Within AFQMC on the volume (against r2SCAN+rVV10), aluminum sulfide (Imm2, No. 44) is found to have an AFQMC volume correction of -0.2 %.